First-principles data

* Rb3BiSe3 (space group P2_13): r2SCAN+rVV10 rigidity modulus 8 GPa, elastic modulus (E) 20 GPa
* FeNi3 (space group P63/mmc): DFT (r2SCAN) rigidity modulus 98.0 GPa, elastic modulus (E) 255 GPa, Poisson ratio 0.30, crystal density 8.89 g cm⁻³, bulk modulus B 212 GPa, universal elastic anisotropy index 0.20
* Ca2MnIr4Si3 (space group P-4m2): DFT (r2SCAN) rigidity modulus 64.1 GPa, elastic modulus (E) 169 GPa, Poisson ratio 0.32, crystal density 9.69 g cm⁻³, bulk modulus B 159 GPa, universal elastic anisotropy index 0.14
* YScO3 (space group Ibca): DFT (r2SCAN) rigidity modulus 73.6 GPa, elastic modulus (E) 192 GPa, Poisson ratio 0.30, crystal density 4.51 g cm⁻³, bulk modulus B 162 GPa, universal elastic anisotropy index 0.06 [experimental value: YScO3 (perovskite, Pnma): density 4.931 g/cm³ (from unit-cell volume)]
* Sc2Pd4GaSi (space group Amm2): DFT (r2SCAN) rigidity modulus 54.7 GPa, elastic modulus (E) 146 GPa, Poisson ratio 0.33, crystal density 7.88 g cm⁻³, bulk modulus B 142 GPa, universal elastic anisotropy index 1.7
* Zr2SeS2 (space group C2/m): DFT (r2SCAN) rigidity modulus 47 GPa, elastic modulus (E) 117 GPa
* Hf2NbMn8Al (space group P3m1): DFT (r2SCAN) rigidity modulus 84 GPa, elastic modulus (E) 194 GPa
* ScGaSi (space group Cmcm): DFT (PBEsol) rigidity modulus 54 GPa, elastic modulus (E) 135 GPa